Crystal	Symmetry	Method	Total magnetic moment [μB per formula unit]
tetragonal SrPtAl4Ge2	P4/mmm, #123	r2SCAN	0.00